Within r2SCAN, a substitutional zirconium impurity at the gold site in NbAu₂ (P6/mmm) (with 5.56% zirconium) is found to have an electronic DOS in a window of about ±0.4 eV centered on the Fermi energy of 0.596 states/eV per atom.
Gd₂Hf₂O₅S₂ (I4/mmm) was studied in r2SCAN, where its average electron effective mass equals 1.10 m₀.